Calculated properties

| Compound | System | Theory | Binding energy of the two layers [J/m²] |
|---|---|---|---|
| Pb2Bi2S5 | sheet, two layers, turned 180°, S over S | r2SCAN+rVV10 | 0.149 |
| NiO2 | sheet, two layers, parallel, O over Ni | rVV10 | 0.378 |
| Te$_{2}$Se | 2D slab, two monolayers stacked with a 180° twist, tellurium above tellurium | rVV10 | 0.414 |
| LuOBr | sheet, two layers, parallel, Br over Lu | rVV10 | 0.289 |
| GaSe | 2D slab, 2L, θ = 180°, Se aligned over a deeper Se atom | r2SCAN+D3(BJ) | 0.255 |